Within LDA, the strontium calcium gallium nitride Sr2CaGaN3 [P4/mmm, No. 123] is found to have a cell volume V (7 atoms) of 121.3 Å³ and a volume per atom of 17.33 Å³.
Within PBEsol, ZrPd8 [I4/mmm] is found to have a cell volume V of 270.7 Å³ and a number of atoms in the cell of 18.